{"compound": "C4H22Cl3NdO10", "space_group": "P-1", "method": "r2SCAN+rVV10", "hole eff. mass (a direction) [m₀]": 3.0}
{"compound": "LuRb3Sb2O6", "space_group": "P-3m1", "method": "r2SCAN", "hole effective mass in the ab plane [m₀]": 1.0, "mh* along c [m₀]": 1.4}
{"compound": "TlAgI2", "space_group": "I4/mcm", "method": "r2SCAN+rVV10", "hole effective mass in the ab plane [m₀]": 1.0, "mh* along c [m₀]": 0.62}
{"compound": "SnMgTeO6", "space_group": "P-31c", "method": "r2SCAN", "hole effective mass in the ab plane [m₀]": 16, "mh* along c [m₀]": 2.2}